DFT results

With rev-vdW-DF2, we obtain for SnPbSSe in #156 a volume of the unit cell (Z = 1) of 134.4 Å³. With r2SCAN+U, we obtain for KBa$_{2}$V$_{2}$F$_{11}$ in #12 a cell volume V (Z = 2) of 537.0 Å³. With r2SCAN+rVV10, we obtain for BaSrSc$_{2}$Zn$_{6}$ in #160 a volume of the conventional unit cell (hexagonal axes) of 720.9 Å³ and a number of atoms in the cell of 30. Calculations on Hg$_{3}$TeCl$_{4}$ in #146 with DFT-PBE yield a conventional cell volume (hexagonal axes) of 864.5 Å³, a number of atoms in the cell of 24 and a volume per atom of 36.02 Å³. With MACE-MPA-0 (machine-learned potential), we obtain for CaZn$_{2}$PAs in #156 a unit cell volume (5 atoms) of 102.5 Å³ and a volume per atom of 20.50 Å³. Calculations on K$_{2}$SBr$_{2}$Cl$_{4}$ in #87 with r2SCAN+rVV10 yield a unit cell volume of 475.2 Å³ and a number of atoms in the cell of 18. With rVV10, we obtain for InSb$_{3}$SeTe$_{5}$ in #160 a unit cell volume (hexagonal axes, 30 atoms) of 980.2 Å³ and a volume per atom of 32.67 Å³. Calculations on Bi$_{2}$Se in #164 with GFN1-xTB (tight binding) (remark: doubtful: it relaxed to a cell whose proportions differ from the given one's by over 8%) yield a unit cell volume (Z = 4) of 341.4 Å³ and a volume per atom of 28.45 Å³. Calculations on Sc$_{3}$Sb$_{2}$Te in #71 with r2SCAN+rVV10 yield a unit cell volume (Z = 2) of 301.9 Å³. Calculations on Ti$_{5}$TaAlSnO in #31 with DFT-r2SCAN yield a conventional cell volume of 282.6 Å³ and a number of atoms in the cell of 18. With DFT-PBEsol, we obtain for Ca$_{2}$Sb in #139 a unit cell volume of 367.4 Å³ and a number of formula units Z of 4. Calculations on ordered Ta$_{0.5}$Nb$_{0.5}$C in #187 with DFT-PBE yield a cell volume V (4 atoms) of 52.94 Å³.